r2SCAN+rVV10 run on Zr2InBi2 (P4/mbm) finished: principal EFG component Vzz at the Zr site = -4.31 ×10²¹ V/m², asymmetry parameter of the electric field gradient at Zr = 0.50, absolute value of the nuclear quadrupole coupling constant of zirconium = 18.3 MHz, maximum zirconium nuclear quadrupole resonance (NQR) frequency = 5.27 MHz, principal EFG component Vzz at the In site = 34.8 ×10²¹ V/m², asymmetry parameter of the electric field gradient at In = 0.00
sX-LDA run on AgZnGaS3 (Cm) finished: theoretical smallest valence-to-conduction band gap at the same k-point = 1.669 eV
DD-RSH-CAM run on MgHg2S3 (Imm2), vacancy on the S sublattice (V_S), 4d position, fractional coordinates 0, 0.16, 0.25 finished: (2+/0) defect level above the top of the valence band = 1.49 eV, (2+/0) defect level below the bottom of the conduction band = 0.47 eV
r2SCAN run on Gd3InO6 (Cmc21), T/K = 600 finished: phonon thermal conductivity along the a axis = 2.0 W/m-K, κph ∥ b = 2.1 W/m-K, phonon thermal conductivity parallel to c = 2.7 W/m-K
r2SCAN run on amorphous Y2O3, Hf on Y's site, mean over sites, Fermi level at the valence band's top, against hcp Hf and hcp Y (remark: the same calculation in HSE06 failed its lab check; a learned potential made the glass) finished: defect formation energy E_f in the +1 charge state = -2.33 eV, defect formation energy E_f in the 0 charge state = 1.46 eV, defect formation energy E_f in the -1 charge state = 5.35 eV
r2SCAN run on HfPd3 (P63/mmc) finished: cell volume per atom = 15.8 A^3/atom
r2SCAN with HSE06 band edges run on Si(100)–AuCu3 interface (remark: this method failed its lab check) finished: n-type Schottky barrier height = 0.54 eV, p-type Schottky barrier height = 0.58 eV
rev-vdW-DF2 run on (001)-oriented MgSnSi2O6 surface (C2/c), 5.1 Å thick film (remark: doubtful: it includes the strain energy of another functional's geometry) finished: γ_surf = 0.75 J/m^2
r2SCAN run on Ta3W2Rh (P4/mmm) finished: ⟨q_Bader⟩(Ta) = 0.90 e, ⟨q_Bader⟩(W) = -0.72 e, ⟨q_Bader⟩(Rh) = -1.25 e
r2SCAN+SOC run on (10-11)-oriented SrZn2 surface (P6/mmm), 14.2 Å thick film (remark: doubtful: it includes the strain energy of another functional's geometry) finished: γ_surf = 0.66 J/m^2
r2SCAN run on ZrCoAs (F-43m) finished: conduction-band density-of-states effective mass = 6.2 m₀, NC (300 K) = 3.9e+20 cm^-3, energy separation to the next conduction band = 0.85 eV, effective hole mass = 1.3 m₀, density-of-states mass md* for holes = 5.2 m₀, effective density of states in the valence band at 300 K = 3e+20 cm^-3
r2SCAN+rVV10 run on Ba2Zn2Sb2O (P63/mmc), T/K = 300 finished: phonon frequency below which 50% of the heat is carried for a grain size of 100 nm = 60 cm^-1, phonon frequency below which 90% of the heat is carried for a grain size of 100 nm = 118 cm^-1
HSE06 run on OsBeSi (I4mm) finished: theoretical band-gap energy = 1.17 eV
r2SCAN run on Sc3SiTe2 (C2/m) finished: partial DOS of Sc 3d states at EF per eV and Sc atom = 0.75, partial DOS of Si 3p states at EF per eV and Si atom = 0.060, partial DOS of Te 5s states at EF per eV and Te atom = 0.003, partial DOS of Te 5p states at EF per eV and Te atom = 0.059
r2SCAN run on Sr2PdCuN (P4/mmm) finished: partial DOS of Sr 4d states at EF per eV and Sr atom = 0.13, partial DOS of Pd 4d states at EF per eV and Pd atom = 0.009, partial DOS of Cu 3d states at EF per eV and Cu atom = 0.17, partial DOS of N 2p states at EF per eV and N atom = 0.31
r2SCAN+rVV10 run on P63/mcm Zr5Al3C(10-10) on Im-3m Fe(110) finished: ideal work of separation (W_sep) = 3.89 J/m^2, minimum interfacial distance = 2.45 Å, ΔΦ (Zr5Al3C relative to Fe) = -0.43 eV
r2SCAN run on Ti3Fe3Ge2Si (P-62m) finished: magnetization M = 0.00 μ_B/atom
r2SCAN+U run on BaMoF6 (R-3) (remark: elastically unstable) finished: second-order elastic constant C15 = -5.2 GPa
r2SCAN run on Li2PaPd5 (I4/mmm) finished: resistivity × MFP, worst axis = 37.5 ×10⁻¹⁶ Ω m²
r2SCAN+rVV10 run on CuPd(110)/B-ended TaB2(0001) finished: separation work = 3.57 J/m^2, adhesion energy Wad (capped at twice the metal's surface energy) = 3.57 J/m^2, equilibrium contact angle = 34 deg, interfacial distance = 1.82 Å
PBEsol run on HfTi2C (Cmmm) finished: D(E) averaged from about 0.2 eV below to about 0.2 eV above EF = 0.793 states/eV per atom, mean Fermi speed = 2.851 10⁵ m/s, G_VRH = 72.11 GPa, E_VRH = 184.1 GPa, Poisson's ratio (Voigt–Reuss–Hill average) = 0.276, aggregate compressional wave velocity VP = 5.457 km/s
r2SCAN + SOC run on Mg3MoN4 (C2/m), electrons finished: Seebeck coefficient at 300 K and a carrier concentration of 1e+18 cm⁻³ = -574 μV K⁻¹, Seebeck coefficient at 300 K and a carrier concentration of 1e+19 cm⁻³ = -378 μV K⁻¹, Seebeck coefficient at 300 K and a carrier concentration of 1e+20 cm⁻³ = -193 μV K⁻¹, Seebeck coefficient at 300 K and a carrier concentration of 1e+21 cm⁻³ = -76 μV K⁻¹
r2SCAN+U run on Na3Cu7O5 (P-62c) finished: magnetization M = 0.00 μ_B/atom
rSCAN run on Hf4C3N (P4/mmm) finished: D(E) averaged from about 0.2 eV below to about 0.2 eV above EF = 0.164 states/eV per atom